Computed values

wolframite-type MnMoO4 (P2/c)
functional: r²SCAN+U
bulk modulus: 129 GPa

ZnSc3O (Pm-3m)
functional: r2SCAN meta-GGA
phonon-limited resistivity at 300 K along the best direction in r2SCAN, with any correction for spin-orbit coupling: 23.69 μΩ cm

ordered Ta0.5Nb0.5RuSb (Pm), Mössbauer signal from 99Ru nuclei
functional: r2SCAN meta-GGA
mean isomer shift against Ru metal: -0.19 mm/s

Zr2PuLi2Se6 (C2/m)
functional: r2SCAN meta-GGA
mean Bader charge (Li): 0.91 e
mean Bader charge (Pu): 1.62 e
mean Bader charge (Zr): 1.98 e
mean Bader charge (Se): -1.23 e

GdMg3 (Fm-3m)
functional: r2SCAN meta-GGA
plasma frequency: 2.94 eV
rms Fermi velocity: 4.79 ×10⁵ m/s
resistivity times mean free path: 28.5 ×10⁻¹⁶ Ω m²

TaZrMg (Cmme)
functional: r2SCAN meta-GGA
resistivity times mean free path along worst axis: 36.9 ×10⁻¹⁶ Ω m²

CaGa2O4 (P21/c), interstitial Ca
functional: r²SCAN with HSE06 band edges
remark: further charges may be stable
transition level above valence band (+2/+1): 4.69 eV
transition level below conduction band (+2/+1): 0.19 eV
transition level above valence band (+1/0): 4.83 eV
transition level below conduction band (+1/0): 0.05 eV

A15 W3Si (Pm-3n)
functional: PBEsol + SOC
resistivity at 300 K: 16.0 μΩ cm
experimental value: resistivity = 93 μΩ cm (cubic)